First-principles data

MnRuGa2 (space group Fm-3m); DFT (r2SCAN); net spin moment: 0.87 μB/atom
FeCo2InC (space group P4/mmm); DFT (r2SCAN); net spin moment: 0.82 μB/atom
CoNi (space group C2/m); DFT (r2SCAN); net spin moment: 1.29 μB/atom [lab value: CoNi (Fm-3m): saturation moment per atom 1.2 μB (extrapolated to 0 K and infinite field, magnetic induction)]
Y3Si (space group Pnma); DFT (r2SCAN); net spin moment: 0.28 μB/atom